Formula  Symmetry  System  Functional  Proportion of states on the magnetic ions at the poorer edge of the DMFT band gap, defined as 0 if the gap is absent or set by a broad band [%]
Li4NiCuN2  P6/mmm, hexagonal  double counting: following, kelvin: 1200  PBEsol+DMFT at 1200 K  54